Calculated properties

r2SCAN+rVV10 gives Ba7In2SbN2 in Cmmm a total magnetic moment per atom of 0.1 Bohr magnetons per atom.